1. Al3InP2Sb2 (Cm): PET-OMat-S (machine-learned potential) θD from elastic constants 317.5 K
2. ordered GeSe0.5S0.5 (R3m), electrons in the conduction band: HSE06 + spin-orbit coupling S at carrier concentration 1e+18 cm⁻³ and T = 600 K -588 μV/K, S at carrier concentration 1e+19 cm⁻³ and T = 600 K -412 μV/K, S at carrier concentration 1e+20 cm⁻³ and T = 600 K -222 μV/K, S at carrier concentration 1e+21 cm⁻³ and T = 600 K -72 μV/K
3. CrMg2SrN4 (Pmn2_1): DFT (r2SCAN) vibrational Helmholtz energy A_vib at 50 K 74 meV/atom, vibrational Helmholtz energy A_vib at 100 K 73 meV/atom, vibrational Helmholtz energy A_vib at 200 K 65 meV/atom, vibrational Helmholtz energy A_vib at 298 K 50 meV/atom, vibrational Helmholtz energy A_vib at 600 K -29 meV/atom, vibrational Helmholtz energy A_vib at 1000 K -189 meV/atom
4. InZn4Au3Ca2 (P-4m2): DFT (r2SCAN) average Bader volume of Ca 14.6 Å^3, average Bader volume of Au 28.3 Å^3, average Bader volume of Zn 16.8 Å^3, average Bader volume of In 22.4 Å^3
5. HfCe3Rb4Se8 (R-3m): r2SCAN+rVV10 ρ × λ (worst axis) 110 ×10⁻¹⁶ Ω m², current spin polarization 57 %
6. V2BaO2F8 (P-1): hybrid DFT (HSE06) calculated Eg 5.21 eV
7. SrCa2Ag2 (I4/mmm): DFT (r2SCAN) magnitude of CQ(Ca) 0.359 MHz, highest zero-field quadrupole resonance frequency of the Ca nuclei 0.077 MHz, Vzz at the Ag nucleus -5.82 ×10²¹ V/m², EFG asymmetry parameter η at the Ag site 0.00
8. CuCoYGe2 (I-4m2): DFT (r2SCAN) μ_0M_s 0.23 T, spin polarisation at the Fermi level -9 %
9. amorphous W64Ta24Cu12 (at.%): DFT (r2SCAN) (remark: a learned potential made the glass) density (d) 17.073 g/cm3, average atomic coordination 12.664, average bond length 2.876 Å, formation energy 0.346 eV per atom
10. PdHg2Rb2Cl8 (C2/m): r2SCAN+rVV10 compression modulus 19 GPa
11. half-Heusler RhScTe: PET-OMat-S (machine-learned potential) volume per atom 20.9 Å^3/atom
12. PbFe2As2O10H2 (Cc): r2SCAN+U largest local moment 4.00 μB, μ_0M_s 0.00 T, magnetic energy difference ΔE = E_other − EFM (lowest-energy other order) -56 meV per magnetic atom
13. In2GeS4 (Pnma), at 600 K: DFT (r2SCAN) phonon frequency below which 50% of the heat is carried for a grain size of 100 nm 46 cm-1, phonon frequency below which 90% of the heat is carried for a grain size of 100 nm 105 cm-1
14. cubic AlP(110) on top of tetragonal AgGaTe2(101): r2SCAN+rVV10 with HSE06 band edges valence-band offset (film minus the substrate) -1.03 eV, conduction-band offset (film minus the substrate) 0.175 eV
15. cubic LiI(110) grown on tetragonal CuAlTe2(110): r2SCAN+rVV10 ideal work of separation (W_sep) 0.58 J/m2, minimum atom–atom distance between film and substrate 2.69 Å, interfacial dipole energy -0.85 eV
16. IrRhCa (Imma): DFT (r2SCAN) stiffness matrix element C11 265 GPa, stiffness matrix element C12 101 GPa, stiffness matrix element C13 142 GPa, stiffness matrix element C22 245 GPa, stiffness matrix element C23 109 GPa, stiffness matrix element C33 222 GPa
17. Y5Si2Sb2 (Cmce): r2SCAN+rVV10 number of 4d electrons per yttrium atom in filled states 2.1, centre of gravity of the occupied Y 4d states with respect to the Fermi energy -2.46 eV, number of 3p electrons per silicon atom in filled states 3.1, centre of gravity of the occupied Si 3p states with respect to the Fermi energy -2.41 eV, number of 5s electrons per antimony atom in filled states 1.5, centre of gravity of the occupied Sb 5s states with respect to the Fermi energy -9.77 eV
18. BaScSe2F (P4/mmm), electrons: r2SCAN + spin-orbit coupling peak thermoelectric power factor per relaxation time at 300 K 4.6 ×10¹⁰ W/(m K² s), peak thermoelectric power factor per relaxation time at 600 K 13 ×10¹⁰ W/(m K² s), peak thermoelectric power factor per relaxation time at 900 K 24 ×10¹⁰ W/(m K² s)
19. Pd2In2O7 (Fd-3m): DFT (r2SCAN) frequency ω of the strongest infrared-active mode 664 cm-1, infrared intensity IIR of the strongest IR-active phonon 3120 km/mol, summed IR intensity ΣI_IR 5863 km/mol, highest infrared-active longitudinal optical mode frequency 709 cm-1
20. CaNiZnGe2 (I-4m2): DFT (r2SCAN) Vzz at the Ge nucleus 5.39 ×10²¹ V/m², EFG asymmetry parameter η at the Ge site 0.40, magnitude of CQ(Ge) 25.5 MHz, highest zero-field quadrupole resonance frequency of the Ge nuclei 4.20 MHz
21. BiGa4Au3Ba2 (P-4m2): DFT (r2SCAN) ρ × λ (worst axis) 76.1 ×10⁻¹⁶ Ω m²
22. SnV2S5Te (P3m1): vdW-DF2 net magnetic moment μ 0.22 μB per atom
23. MgIn2Se4 (R-3m): M06-SX calculated Eg^dir 1.636 eV
24. YAsP4 (P2_1/m), at T = 600 K: DFT (r2SCAN) 3rd-order/2nd-order force ratio in percent for thermal displacements with classical statistics 23, Γ_4ph as a percentage of Γ_total for heat-carrying phonons 7, percentage of κ_lat carried by phonon coherences 3
25. amorphous O62.5Al25Hf12.5, Co-for-Al substitution (Co_{Al}), average over sites: hybrid DFT (HSE06) (remark: this method missed its lab check; a learned potential made the glass) unrelaxed charge transition level from E_VBM, +1 → 0 in the +1 geometry 1.86 eV, vertical trap depth below the conduction band edge for q = +1 → 0 3.87 eV, unrelaxed charge transition level from E_VBM, 0 → -1 in the 0 geometry 3.97 eV, vertical trap depth below the conduction band edge for q = 0 → -1 1.76 eV, unrelaxed charge transition level from E_VBM, -1 → 0 in the -1 geometry 1.11 eV, vertical trap depth below the conduction band edge for q = -1 → 0 4.63 eV
26. ScLa3O6 (R-3), electrons in the conduction band: HSE06 + spin-orbit coupling S at carrier concentration 1e+18 cm⁻³ and T = 600 K -656 μV/K, S at carrier concentration 1e+19 cm⁻³ and T = 600 K -460 μV/K, S at carrier concentration 1e+20 cm⁻³ and T = 600 K -284 μV/K, S at carrier concentration 1e+21 cm⁻³ and T = 600 K -158 μV/K
27. Sr5CaAl2O8F2 (Fmm2), Al vacancy, in the growth that favours it most: r2SCAN with HSE06 band edges defect formation energy E^f for a mid-gap Fermi level 0.97 eV
28. Er2CeRb3S6 (C2/m): r2SCAN+rVV10 electron effective mass along b 0.66 m0, electron mass in a direction 11° away from the perpendicular to the b–c plane 0.68 m0, effective mass mn* for electrons 11° away from the c axis 0.75 m0
29. Sc6Sb5Se (C2/m): DFT (r2SCAN) number of 3d electrons per scandium atom in filled states 1.8, centre of gravity of the occupied Sc 3d states with respect to the Fermi energy -2.65 eV, number of 5s electrons per antimony atom in filled states 1.6, centre of gravity of the occupied Sb 5s states with respect to the Fermi energy -9.73 eV, number of 5p electrons per antimony atom in filled states 4.0, centre of gravity of the occupied Sb 5p states with respect to the Fermi energy -2.86 eV
30. TiCsO6I (P312), biaxially strained by -2% in the (0001) plane: DFT (r2SCAN) lowest zone-centre optic mode frequency (negative when imaginary) 54.77 cm-1, ε∞ (isotropic average) 3.288, n_avg (long-wavelength limit, mean over directions) 1.813, Δn (ne − no) -0.316
31. Y3GeTe2 (C2/m): hybrid DFT (HSE06) volume per atom 28.0 Å^3/atom
32. TeO3 (C2/m), electrons in the conduction band: HSE06 + spin-orbit coupling S at carrier concentration 1e+18 cm⁻³ and T = 300 K -394 μV/K, S at carrier concentration 1e+19 cm⁻³ and T = 300 K -204 μV/K, S at carrier concentration 1e+20 cm⁻³ and T = 300 K -64 μV/K